Computed values

We ran a dielectric-dependent hybrid+SOC on the La0.5Bi0.5Sc0.25Y0.75O3/LaGaxY1−xO3 (x = 0.5) heterojunction, pseudomorphic on LaGa0.5Y0.5O3(001) (remark: this method failed a lab check: barrier for electrons) and found that its Ec(LaGa0.5Y0.5O3) - Ec(La0.5Bi0.5Sc0.25Y0.75O3) is 2.203 eV. When the ZnxCd1−xSe (x = 0.5625)/Hg0.125Zn0.5625Cd0.3125Se heterojunction, pseudomorphic on Zn0.625Cd0.375Se(001) is calculated with HSE06+SOC, the Ec(Hg0.125Zn0.5625Cd0.3125Se) - Ec(Zn0.5625Cd0.4375Se) is -0.204 eV, the Ev(Zn0.5625Cd0.4375Se) - Ev(Hg0.125Zn0.5625Cd0.3125Se) is -0.0737 eV, the theoretical Eg(Zn0.5625Cd0.4375Se) is 1.80 eV and the theoretical Eg(Hg0.125Zn0.5625Cd0.3125Se) is 1.52 eV. We ran HSE06+SOC on the InAs/In0.625Ga0.375As0.75Sb0.25 heterojunction, pseudomorphic on InAs(001) and found that its Ec(In0.625Ga0.375As0.75Sb0.25) - Ec(InAs) is 0.120 eV, its Ev(InAs) - Ev(In0.625Ga0.375As0.75Sb0.25) is -0.285 eV, its theoretical Eg(InAs) is 0.300 eV and its theoretical Eg(In0.625Ga0.375As0.75Sb0.25) is 0.134 eV. When the AlxGa1−xP (x = 0.6875)/AlP heterojunction, pseudomorphic on GaAs0.4375P0.5625(001) is calculated with HSE06+SOC, the Ec(AlP) - Ec(Al0.6875Ga0.3125P) is -0.158 eV, the Ev(Al0.6875Ga0.3125P) - Ev(AlP) is 0.191 eV, the theoretical Eg(Al0.6875Ga0.3125P) is 2.089 eV and the theoretical Eg(AlP) is 2.122 eV.